Simulation summary

We ran PBEsol+DMFT on nickel titanium (space group R-3m) and found that its highest long-lived on-site d-electron moment in the paramagnetic (PM) phase is 0.165 μB, its instantaneous d-shell moment (maximum over sites) is 1.631 μB and its mass enhancement factor is 1.273.

We ran PBEsol+DMFT on LaNiO2 (space group P4/mmm) and found that its highest long-lived on-site d-electron moment in the paramagnetic (PM) phase is 0.807 μB and its instantaneous d-shell moment (maximum over sites) is 1.083 μB.

When Ga12Cr (space group Im-3) is calculated with PBEsol+DMFT, the highest long-lived on-site d-electron moment in the paramagnetic (PM) phase is 0.656 μB, the instantaneous d-shell moment (maximum over sites) is 2.182 μB and the mass enhancement factor is 1.196.

When Ti5Si (space group R32) (under an applied pressure of 7.5 GPa) is calculated with PBEsol+DMFT, the highest long-lived on-site d-electron moment in the paramagnetic (PM) phase is 0.170 μB, the instantaneous d-shell moment (maximum over sites) is 1.664 μB and the mass enhancement factor is 1.188.

We ran PBEsol+DMFT on Cr2CSn (space group P63/mmc) and found that its highest long-lived on-site d-electron moment in the paramagnetic (PM) phase is 0.663 μB, its instantaneous d-shell moment (maximum over sites) is 2.033 μB and its mass enhancement factor is 1.638.

When a Ta-for-Cr substitution (site 1 of 2) in Mn3Cr3O8 (space group C2/m) (site fraction 1/6) is calculated with PBEsol+DMFT (remark: not the ground state), the highest long-lived on-site d-electron moment in the paramagnetic (PM) phase is 4.829 μB and the instantaneous d-shell moment (maximum over sites) is 4.846 μB.

When NbSeS (space group P-3m1) (ordered P-3m1 structure with 12% unlike-atom pairs) is calculated with PBEsol+DMFT, the highest long-lived on-site d-electron moment in the paramagnetic (PM) phase is 0.155 μB, the instantaneous d-shell moment (maximum over sites) is 1.706 μB and the mass enhancement factor is 1.118.

We ran PBEsol+DMFT on CuGaCr4S8 (space group F-43m) (remark: not the ground state) and found that its highest long-lived on-site d-electron moment in the paramagnetic (PM) phase is 3.096 μB and its instantaneous d-shell moment (maximum over sites) is 3.307 μB.

When Pd5Pt3 (space group I-4m2) is calculated with PBEsol+DMFT, the highest long-lived on-site d-electron moment in the paramagnetic (PM) phase is 0.088 μB, the instantaneous d-shell moment (maximum over sites) is 0.766 μB and the mass enhancement factor is 1.091.

When TiSc7 (space group P-6m2) is calculated with PBEsol+DMFT, the highest long-lived on-site d-electron moment in the paramagnetic (PM) phase is 0.545 μB, the instantaneous d-shell moment (maximum over sites) is 1.780 μB and the mass enhancement factor is 1.090.

When Ni6ScP4 (space group P-6m2) is calculated with PBEsol+DMFT, the highest long-lived on-site d-electron moment in the paramagnetic (PM) phase is 0.045 μB, the instantaneous d-shell moment (maximum over sites) is 1.008 μB and the mass enhancement factor is 1.192.

We ran PBEsol+DMFT on SnNiLuLi (space group F-43m) (biaxially strained by -2% in the (001) plane) and found that its highest long-lived on-site d-electron moment in the paramagnetic (PM) phase is 0.016 μB and its instantaneous d-shell moment (maximum over sites) is 0.981 μB.

We ran PBEsol+DMFT on AlV2N (space group R-3m) and found that its highest long-lived on-site d-electron moment in the paramagnetic (PM) phase is 0.374 μB, its instantaneous d-shell moment (maximum over sites) is 1.852 μB and its mass enhancement factor is 1.415.

When Fe5ZrB2 (space group Immm) is calculated with PBEsol+DMFT, the highest long-lived on-site d-electron moment in the paramagnetic (PM) phase is 1.410 μB and the instantaneous d-shell moment (maximum over sites) is 2.149 μB.

When Ga2Mn2Y2Si (space group C2/m) is calculated with PBEsol+DMFT, the highest long-lived on-site d-electron moment in the paramagnetic (PM) phase is 0.742 μB, the instantaneous d-shell moment (maximum over sites) is 2.218 μB and the mass enhancement factor is 1.559.

We ran PBEsol+DMFT on RuMnGe (space group P63/mmc) and found that its highest long-lived on-site d-electron moment in the paramagnetic (PM) phase is 3.078 μB and its instantaneous d-shell moment (maximum over sites) is 3.332 μB.

We ran PBEsol+DMFT on Ga2Ru4MnMg (space group P4/mmm) (ordered P4/mmm structure with 67% unlike-atom pairs) and found that its highest long-lived on-site d-electron moment in the paramagnetic (PM) phase is 2.783 μB and its instantaneous d-shell moment (maximum over sites) is 3.125 μB.

We ran PBEsol+DMFT on V3CrP4 (space group Pm) (cell parameters taken from CrMn3P4) and found that its highest long-lived on-site d-electron moment in the paramagnetic (PM) phase is 0.218 μB, its instantaneous d-shell moment (maximum over sites) is 1.873 μB and its mass enhancement factor is 1.238.

We ran PBEsol+DMFT on MnCo3Pd (space group Imm2) and found that its highest long-lived on-site d-electron moment in the paramagnetic (PM) phase is 1.827 μB, its instantaneous d-shell moment (maximum over sites) is 2.680 μB and its mass enhancement factor is 2.439.

When Ni6PtMn (space group P4/mmm) (periodic 2/2 multilayer) is calculated with PBEsol+DMFT, the highest long-lived on-site d-electron moment in the paramagnetic (PM) phase is 3.426 μB and the instantaneous d-shell moment (maximum over sites) is 3.609 μB.

We ran PBEsol+DMFT on Co2Y2Mg (space group Immm) (under an applied pressure of 1.5 GPa) and found that its highest long-lived on-site d-electron moment in the paramagnetic (PM) phase is 0.158 μB, its instantaneous d-shell moment (maximum over sites) is 1.413 μB and its mass enhancement factor is 1.273.

When CuCo (space group Pm-3m) is calculated with PBEsol+DMFT, the highest long-lived on-site d-electron moment in the paramagnetic (PM) phase is 1.229 μB, the instantaneous d-shell moment (maximum over sites) is 1.701 μB and the mass enhancement factor is 3.446.

When AuPdRb2F6 (space group Fm-3m) is calculated with PBEsol+DMFT, the highest long-lived on-site d-electron moment in the paramagnetic (PM) phase is 1.144 μB, the instantaneous d-shell moment (maximum over sites) is 1.568 μB and the mass enhancement factor is 3.372.

We ran PBEsol+DMFT on RuLiO3 (space group P21/m) and found that its highest long-lived on-site d-electron moment in the paramagnetic (PM) phase is 0.606 μB, its instantaneous d-shell moment (maximum over sites) is 1.761 μB and its mass enhancement factor is 1.653.

When La2Ni2Ga (space group P4/mbm) is calculated with PBEsol+DMFT, the highest long-lived on-site d-electron moment in the paramagnetic (PM) phase is 0.057 μB, the instantaneous d-shell moment (maximum over sites) is 1.004 μB and the mass enhancement factor is 1.155.

We ran PBEsol+DMFT on Co2SmP2 (space group I4/mmm) and found that its highest long-lived on-site d-electron moment in the paramagnetic (PM) phase is 0.378 μB, its instantaneous d-shell moment (maximum over sites) is 1.391 μB and its mass enhancement factor is 1.713.

We ran PBEsol+DMFT on juangodoyite Na2CuC2O6 (space group P21/c) and found that its highest long-lived on-site d-electron moment in the paramagnetic (PM) phase is 0.836 μB and its instantaneous d-shell moment (maximum over sites) is 0.928 μB.

When NiCoFe2Ge8 (space group Immm) (biaxially strained by +1.6% in the (010) plane) is calculated with PBEsol+DMFT, the highest long-lived on-site d-electron moment in the paramagnetic (PM) phase is 0.527 μB, the instantaneous d-shell moment (maximum over sites) is 1.712 μB and the mass enhancement factor is 1.679.